Crystal, Symmetry, Case, Theory, Remark, Result
Rb2KRh2I9(10-10) slab, #164, against: TiO2, "HSE06, as a correction to r2SCAN+rVV10", about 0.5 eV more on a face of like energy; the crystal distorts in a learned potential, surface ionization energy (HSE06) 5.72 eV; depth of the HSE06 conduction band minimum below the vacuum level 4.09 eV
rock-salt calcium polonide(100) slab, -, -, "HSE06, as a correction to r2SCAN+rVV10", -, surface ionization energy (HSE06) 4.68 eV; HSE06 electron affinity of the most stable surface 2.75 eV